According to PBEsol, ZrTaRu2 (P4/mmm) has a bulk resistivity × MFP, directional mean of 9.105 10⁻¹⁶ Ω m², a basal-plane ρλ of 11.47 10⁻¹⁶ Ω m², a ρλ along the c-axis of 6.449 10⁻¹⁶ Ω m², a ν (Hill average) of 0.363, a polycrystalline P-wave velocity of 5.098 km/s and a shear sound speed (polycrystalline) of 2.367 km/s.